[r²SCAN] La2Co4GeSi3 (space group P4mm): E_form = -0.62 eV/atom
[PET-MAD-S 1.6 (machine-learned potential)] cubic AgSeF6 (space group Fm-3m): bulk elastic modulus = 44 GPa
[r²SCAN] orthorhombic SrIn3 (space group Cmcm): L* value = 85, CIELAB a* = 0.00, b* = -2, C* value in CIELAB color space = 2
[r²SCAN and HSE06] orthorhombic Gd2HfO5 (space group Cmcm): ε(0) = 12.1